r2SCAN meta-GGA predicts that V$_2$CrPd$_6$ [#69] has a free-carrier plasma frequency of 3.34 eV, a Fermi-surface rms average of v$_F$ of 3.20 ×10⁵ m/s, an electrical resistivity times electron MFP of 16.5 ×10⁻¹⁶ Ω m², a ħω_p,min of 1.87 eV, a max. plasma freq. of 4.06 eV and a ρλ product along the best axis of 11.6 ×10⁻¹⁶ Ω m². HSE06 hybrid DFT predicts that M-yttrium tantalate (at 4.5 GPa) has a minimum optical phonon frequency ω$_{min}$ at the Γ point (imaginary modes negative) of 122.7 cm-1. G₀W₀@r²SCAN (with r²SCAN's spin-orbit coupling added) gives sodium orthoantimonate [#13] a calculated smallest direct gap from G0W0 with spin-orbit coupling of 5.25 eV and a calculated G₀W₀+SOC gap difference E$_g$(direct) − E$_g$(fundamental) of 0.00 eV. r²SCAN+rVV10 predicts that C$_{12}$H$_{12}$CoN$_{10}$O$_2$S$_2$ [#14] has an energy above the convex hull of 240 meV per atom, a cohesive energy of 4.85 eV atom⁻¹ and a ρ of 1.77 g/cm^3.